First-principles data

When C₁₁H₁₁BrO₂S (Cc, monoclinic) is calculated with r2SCAN+rVV10, the b-axis hole mass m_h,b is 2.5 m_0 and the m_h* at 7° from [101] is 16 m_0. When 4H-SiC covered by amorphous Hf₀.₉Sr₀.₁O₁.₉ is calculated with r2SCAN with hybrid band edges (remark: a learned potential made the glass), the valence band offset of the semiconductor with respect to the insulator is 2.16 eV. When TiOs₃Be₈ (P3m1, trigonal) is calculated with r2SCAN, the titanium 3d density of states at the Fermi energy per eV per titanium atom is 0.54 and the osmium 5d density of states at the Fermi energy per eV per osmium atom is 0.89. When CaYMg₂Au₄ (R-3m, rhombohedral) is calculated with r2SCAN, the reflectivity at 450 nm is 58 %, the reflectivity at 550 nm is 74 %, the reflectivity at 633 nm is 81 % and the reflectivity at 650 nm is 82 %. We ran PBEsol on CoNiSi₂ (P2₁/m, monoclinic) (m/n superlattice, m = 4, n = 4) and found that its density ρ is 6.512 g/cm^3, its ⟨d_NN⟩ is 2.318 Å, its lattice parameter a is 4.707 Å, its lattice parameter b is 2.823 Å, its unit-cell edge length c is 13.34 Å and its cell angle beta (conventional cell) is 90.02 degrees. When Co₇Rh₃ (C2/m, monoclinic) is calculated with r2SCAN, the average net Bader charge per Co atom is 0.22 e and the average net Bader charge per Rh atom is -0.52 e. When La₅Ge₄ (Pnma, orthorhombic) is calculated with r2SCAN, the average net Bader charge per La atom is 1.37 e and the average net Bader charge per Ge atom is -1.72 e. When Sr₃MgIn₁₂ (P4/mmm, tetragonal) is calculated with r2SCAN, the volume is 27.6 Å3/atom. When Rb2UCl4F2 (C2/m) is calculated with HSE06, the calculated VBM–CBM gap is 3.56 eV. We ran r2SCAN+rVV10 on I4/mcm Ba3SiO5(001) on C2221 Y3TaO7(010), fit 2 and found that its work of separation is 1.90 J/m^2, its d_min (film–substrate) is 2.24 Å and its interface dipole (ID) is -3.17 eV. When Mg2Cd2Se2TeS (P1) is calculated with HSE06, the calculated direct gap E_g,dir is 2.408 eV. We ran r2SCAN on the (001) surface plane of SrPt₃P (P4/nmm, tetragonal) (terminated by P over 4 Pt) and found that its work function φ is 5.29 eV. We ran r2SCAN+rVV10 with HSE06 band edges on Pnma PbBr₂(001)/Fm-3m HfO₂(111) and found that its valence band offset of the film with respect to the substrate is 0.977 eV and its conduction band offset of the film with respect to the substrate is -0.942 eV. We ran r2SCAN+rVV10 on Pbcm PbO(100) on F-43m BP(110) and found that its work of separation is 0.306 J/m^2, its d_min (film–substrate) is 3.40 Å and its interface dipole (ID) is -0.475 eV. We ran r2SCAN+rVV10 on F-43m CuCl(111)A covered by P-3m1 HfS₂(0001) and found that its d_min (film–substrate) is 2.20 Å. We ran r2SCAN on Sr₅Ag₃ (I4/mcm, tetragonal) and found that its average net Bader charge per Sr atom is 1.14 e and its average net Bader charge per Ag atom is -1.85 e.